Computed values

1. monoclinic Nd4S3Br6 [C2/c]: r²SCAN+rVV10 electron effective mass 2.40 m_e
2. tetragonal copper aluminum selenide (CuAlSe2) [P42/m]: r²SCAN+rVV10 electron effective mass 0.73 m_e
3. KZnSb [P-6m2]: HSE06 with spin-orbit coupling where it matters, over all directions electron effective mass 0.28 m_e
4. orthorhombic Sr4N2Se [Cmcm]: r²SCAN electron effective mass 0.34 m_e
5. monoclinic TcLi5O6 [C2/m]: r²SCAN electron effective mass 1.80 m_e
6. orthorhombic HgZn2STe2 [Imm2]: r²SCAN electron effective mass 0.08 m_e
7. orthorhombic SnAg2RaS4 [I222]: r²SCAN electron effective mass 0.31 m_e
8. monoclinic C7H7LiO4 [P21/c]: r²SCAN+rVV10 electron effective mass 4.00 m_e
9. rhombohedral Zr3LiK3S8 [R-3m]: r²SCAN electron effective mass 0.88 m_e
10. Na4BaAs2 [R-3m]: r²SCAN electron effective mass 0.13 m_e
11. trigonal Ba2O2H2ICl [P3m1]: r²SCAN electron effective mass 0.47 m_e
12. TiWO5 [Cm]: GAM electron effective mass 0.77 m_e
13. monoclinic TaSrKS4 [P21/m]: r²SCAN+rVV10 electron effective mass 1.20 m_e
14. trigonal ThNa2Br3Cl3 [P31m]: HSE06+D3(BJ) (remark: doubtful) electron effective mass 1.50 m_e
15. TlPbUCl6 [P-31c]: r²SCAN+U electron effective mass 2.30 m_e
16. cubic Ca2Sn [Fm-3m]: r²SCAN electron effective mass 0.47 m_e
17. rhombohedral tellurium (Te) [R-3]: r²SCAN+rVV10 electron effective mass 0.20 m_e; vs measured: Te (P3121): electron mass = 0.08 m_e
18. B-type promethia: r²SCAN electron effective mass 1.30 m_e
19. rhombohedral InTmRb2I6 [R-3]: r²SCAN+rVV10 electron effective mass 0.76 m_e
20. hexagonal SrLiAs [P-6m2]: GGA-PBEsol electron effective mass 0.79 m_e
21. rhombohedral Zn2Pb3Te5 [R3m]: MS-PBEl electron effective mass 0.18 m_e
22. monoclinic Sn2CaGeTe4 [P2/m]: r²SCAN+rVV10 electron effective mass 0.14 m_e
23. trigonal PbRbAs [P3m1]: r²SCAN+rVV10 electron effective mass 0.29 m_e
24. cubic MgCaRb2F6 [Fm-3m]: HSE06 electron effective mass 0.48 m_e